Computed values

Crystal, Symmetry, Method, Result
Y2BiH3, C2/m, DFT (r2SCAN), unit cell volume (24 atoms) 385.9 Å³; volume per atom 16.08 Å³
VO2, C2/m, r2SCAN+U, cell volume 132.8 Å³; number of atoms in the cell 12